Simulation summary

Task: estimate the DFT-r2SCAN result for BaNb2O6 (space group #147).
Answer: self-trapping energy of the electron polaron 0.89 eV, depth of the electron polaron state below the conduction band minimum 2.25 eV and depth of the small electron polaron state localised on niobium 2.25 eV

Q: What does r²SCAN+rVV10 give for B4O3N2 (space group #63)?
A: The self-trapping energy of the electron polaron is 0.37 eV and the depth of the electron polaron state below the conduction band minimum is 2.99 eV.